DFT results

| Crystal | Space group | Method | Remark | K/G | Compressional wave velocity [km s⁻¹] | Shear sound velocity [km s⁻¹] | Average elastic wave velocity v$_m$ [km s⁻¹] | Debye temperature θ$_D$ [K] | Minimum lattice thermal conductivity [W/mK] |
|---|---|---|---|---|---|---|---|---|---|
| intermetallic Sr$_2$Pd$_2$Al$_3$ | C2/m, #12 | r2SCAN | metallic, and in good metals electrons carry most of the heat | 1.95 | 4.68 | 2.58 | 2.88 | 303 | 0.69 |
| intermetallic YNi$_4$Cu | P$\bar{6}$m2, #187 | r2SCAN | metallic, and in good metals electrons carry most of the heat | 2.14 | 5.65 | 3.03 | 3.38 | 423 | 1.2 |
| C$_{15}$H$_{16}$O$_4$S | P$\bar{1}$, #2 | r2SCAN+rVV10 | - | 2.51 | 3.49 | 1.78 | 2.00 | 283 | 0.89 |
| barium strontium ruthenium oxide BaSr$_2$RuO$_5$ | Immm, #71 | r2SCAN | metallic, and in good metals electrons carry most of the heat | 2.00 | 5.73 | 3.14 | 3.50 | 421 | 1.1 |
| intermetallic WRh$_5$ | Cmmm, #65 | r2SCAN | metallic, and in good metals electrons carry most of the heat | 1.80 | 6.05 | 3.41 | 3.80 | 469 | 1.2 |
| Ca3AsBr3 | Pm-3m | r2SCAN+rVV10 | - | 1.50 | 4.61 | 2.74 | 3.03 | 293 | 0.59 |
| intermetallic Mg$_5$Pt$_4$Cu | P4/mmm, #123 | r2SCAN | metallic, and in good metals electrons carry most of the heat | 2.09 | 4.34 | 2.35 | 2.62 | 314 | 0.81 |
| ordered CuGaTe$_{1.5}$Se$_{0.5}$ | C2, #5 | r2SCAN+rVV10 | - | 2.10 | 4.10 | 2.21 | 2.47 | 250 | 0.55 |
| intermetallic Y$_2$Pd$_3$GaAl$_4$ | P$\bar{4}$m2, #115 | r2SCAN | metallic, and in good metals electrons carry most of the heat | 4.17 | 4.87 | 2.08 | 2.35 | 264 | 0.72 |
| intermetallic Zr$_3$Zn$_4$In$_2$ | C2/m, #12 | r2SCAN | metallic, and in good metals electrons carry most of the heat | 1.51 | 5.19 | 3.08 | 3.41 | 383 | 0.90 |
| intermetallic La$_2$AgAu$_4$Ga$_3$ | P$\bar{4}$m2, #115 | r2SCAN | metallic, and in good metals electrons carry most of the heat | 5.64 | 3.34 | 1.26 | 1.43 | 154 | 0.42 |
| LaIr2In7 | I4/mmm | r2SCAN | metallic, and in good metals electrons carry most of the heat | 2.19 | 3.78 | 2.01 | 2.25 | 233 | 0.53 |
| gadolinium platinum silicide GdPtSi | I4$_1$md, #109 | r2SCAN | metallic, and in good metals electrons carry most of the heat | 2.91 | 4.26 | 2.07 | 2.32 | 253 | 0.63 |
| CsErZnTe3 | Cmcm | r2SCAN+rVV10 | - | 1.53 | 2.74 | 1.62 | 1.79 | 163 | 0.31 |
| Mg2NiNb2O8 | C2/c | r2SCAN+U | - | 2.19 | 7.17 | 3.82 | 4.27 | 573 | 1.7 |
| silver scandium fluoride AgScF$_4$ | P2$_1$/c, #14 | r2SCAN | - | 2.21 | 4.03 | 2.14 | 2.39 | 293 | 0.79 |
| intermetallic ZrTi$_2$Ga$_2$ | P4/mbm, #127 | r2SCAN | metallic, and in good metals electrons carry most of the heat | 1.59 | 5.79 | 3.39 | 3.75 | 431 | 1.0 |
| YWN3 | P21/m | r2SCAN | - | 2.22 | 4.96 | 2.63 | 2.94 | 350 | 0.91 |
| barium molybdenum oxide Ba$_3$MoO$_6$ | R$\bar{3}$, #148 | r2SCAN | - | 3.96 | 4.61 | 2.00 | 2.26 | 255 | 0.69 |
| Pd4Ga3 | R-3 | r2SCAN | metallic, and in good metals electrons carry most of the heat | 5.79 | 4.26 | 1.60 | 1.81 | 219 | 0.69 |
| intermetallic RhPt$_9$Al$_2$ | P4/mmm, #123 | r2SCAN | metallic, and in good metals electrons carry most of the heat | 3.08 | 4.48 | 2.14 | 2.40 | 291 | 0.81 |
| intermetallic Ba$_2$SrMg$_2$In$_2$ | R$\bar{3}$m, #166 | r2SCAN | metallic, and in good metals electrons carry most of the heat | 1.00 | 2.90 | 1.90 | 2.08 | 189 | 0.35 |
| La$_2$SnO$_2$S$_3$ | Pnma, #62 | r2SCAN | - | 1.83 | 4.75 | 2.67 | 2.97 | 322 | 0.74 |
| Ti2NbPt | Ama2 | r2SCAN | metallic, and in good metals electrons carry most of the heat | 2.04 | 5.56 | 3.03 | 3.37 | 396 | 1.0 |
| Y$_8$GeP$_3$S$_4$ | R$\bar{3}$m, #166 | r2SCAN | metallic, and in good metals electrons carry most of the heat | 1.45 | 6.04 | 3.62 | 4.01 | 423 | 0.93 |
| lithium tantalum oxide Li$_2$TaO$_3$ | C2/m, #12 | r2SCAN | - | 1.64 | 5.53 | 3.21 | 3.56 | 500 | 1.5 |
| ordered CdTe$_{0.75}$S$_{0.25}$ | Pmm2, #25 | r2SCAN+rVV10 | - | 3.29 | 3.41 | 1.58 | 1.78 | 167 | 0.36 |
| intermetallic FeIr$_3$Zn$_2$ | Cmmm, #65 | r2SCAN | metallic, and in good metals electrons carry most of the heat | 2.29 | 4.93 | 2.59 | 2.89 | 362 | 0.99 |
| ordered Mg$_{0.5}$Cd$_{0.5}$Te$_{0.25}$Se$_{0.75}$ | C2, #5 | r2SCAN+rVV10 | - | 3.24 | 3.86 | 1.81 | 2.04 | 198 | 0.44 |
| copper iron scandium oxide Cu$_2$FeScO$_4$ | P$\bar{3}$m1, #164 | r2SCAN+U | - | 3.11 | 6.63 | 3.15 | 3.54 | 459 | 1.4 |
| intermetallic Hf$_2$PdCu$_3$Al$_2$ | P3m1, #156 | r2SCAN | metallic, and in good metals electrons carry most of the heat | 1.94 | 5.16 | 2.85 | 3.18 | 380 | 0.97 |
| Na$_2$SO$_3$ (sodium sulfite) | P$\bar{3}$, #147 | r2SCAN | - | 2.03 | 5.38 | 2.93 | 3.27 | 414 | 1.1 |